Simulation summary

## TcKPO$_5$ (C2, monoclinic)
HSE06 hybrid DFT results
total spin moment per formula unit: 0.00 μB